{"formula": "indium manganese vanadium bromide (InMnVBr₆)", "sg": "No. 149", "xc": "DFT-PBEsol", "volume of the unit cell (Z = 1) [Å³]": 261.6}
{"formula": "BaIr", "sg": "Pm-3m", "xc": "DFT-PBE", "volume of the unit cell [Å³]": 53.62, "number of formula units Z": 1}
{"formula": "KBS2", "sg": "R3m", "xc": "PET-OMat-S (machine-learned potential)", "volume of the unit cell (hexagonal axes, Z = 3) [Å³]": 245.1}
{"formula": "intermetallic La₂Co₃Ga", "sg": "No. 69", "xc": "DFT (r2SCAN)", "volume of the unit cell [Å³]": 993.1, "number of atoms in the cell": 48}
{"formula": "Tl₂SiP₂", "sg": "No. 72", "xc": "DFT (r2SCAN)", "volume of the unit cell [Å³]": 513.0, "number of atoms in the cell": 20, "volume per atom [Å³]": 25.65}
{"formula": "HfNbMo2Co4Si4", "sg": "Pm", "xc": "DFT-PBE", "volume of the unit cell [Å³]": 158.7, "number of atoms in the cell": 12}
{"formula": "intermetallic Ta₂MoCo", "sg": "No. 225", "xc": "DFT-PBE", "volume of the unit cell (Z = 4) [Å³]": 251.5, "volume per atom [Å³]": 15.72}
{"formula": "yttrium scandium aluminum oxide (YSc₂AlO₆)", "sg": "No. 146", "xc": "r2SCAN+rVV10", "volume of the unit cell (hexagonal axes, Z = 3) [Å³]": 342.6, "volume per atom [Å³]": 11.42}
{"formula": "Nb2BSb", "sg": "P63/mmc", "xc": "r2SCAN+SOC", "volume of the unit cell [Å³]": 132.0, "number of atoms in the cell": 8}
{"formula": "alpha-Cu₃V₂O₈", "xc": "r2SCAN+U", "volume of the unit cell (Z = 1) [Å³]": 155.1}
{"formula": "cadmium mercury telluride (CdHgTe₂)", "sg": "No. 156", "xc": "DFT (r2SCAN)", "volume of the unit cell [Å³]": 141.8, "number of atoms in the cell": 4}
{"formula": "Ga₅PAs₄", "sg": "No. 82", "xc": "r2SCAN+SOC", "volume of the unit cell [Å³]": 444.2, "number of formula units Z": 2, "volume per atom [Å³]": 22.21}
{"formula": "HgZnSTe", "sg": "No. 160", "xc": "DFT (LDA)", "volume of the unit cell (hexagonal axes) [Å³]": 298.4, "number of formula units Z": 3}
{"formula": "WTeMoO₉", "sg": "No. 38", "xc": "DFT-PBE", "volume of the unit cell [Å³]": 334.2, "number of formula units Z": 2}
{"formula": "CsGeF₃", "sg": "No. 160", "xc": "r2SCAN+rVV10", "volume of the unit cell (hexagonal axes, 15 atoms) [Å³]": 304.9}
{"formula": "Sc₂SbTe₅", "sg": "No. 12", "xc": "r2SCAN+rVV10", "volume of the unit cell (32 atoms) [Å³]": 1003}
{"formula": "intermetallic ScRu₃Al₂", "sg": "No. 65", "xc": "DFT-PBEsol", "volume of the unit cell (Z = 2) [Å³]": 169.3}
{"formula": "Sb₂Se₂Te", "sg": "No. 166", "xc": "r2SCAN+rVV10", "volume of the unit cell (hexagonal axes, Z = 3) [Å³]": 433.3}
{"formula": "Y₆Sb₃As₂Se", "sg": "No. 12", "xc": "r2SCAN+rVV10", "volume of the unit cell [Å³]": 643.2, "number of atoms in the cell": 24}
{"formula": "cadmium indium nitride (Cd₂InN)", "sg": "No. 63", "xc": "DFT-PBE", "remark": "doubtful", "volume of the unit cell [Å³]": 336.8, "number of atoms in the cell": 16}
{"formula": "Si₂CGe", "sg": "No. 25", "xc": "DFT-PBE", "volume of the unit cell (Z = 1) [Å³]": 63.27, "volume per atom [Å³]": 15.82}
{"formula": "intermetallic SrPdAgGa₂", "sg": "No. 129", "xc": "DFT (r2SCAN)", "volume of the unit cell [Å³]": 209.7, "number of formula units Z": 2}
{"formula": "samarium scandium iron silicide (SmScFe₄Si₄)", "sg": "No. 28", "xc": "DFT-PBE", "volume of the unit cell (Z = 2) [Å³]": 282.2}
{"formula": "lanthanum yttrium aluminum oxide (LaYAl₂O₆)", "sg": "No. 26", "xc": "DFT-PBE", "volume of the unit cell (Z = 2) [Å³]": 217.2, "volume per atom [Å³]": 10.86}